DFT results

r2SCAN+rVV10 and r2SCAN predicts that Ag2Bi2Al2S3Cl8 (P-62c) has a maximum piezoelectric energy-harvesting figure of merit (FOM) of 0.21 GPa.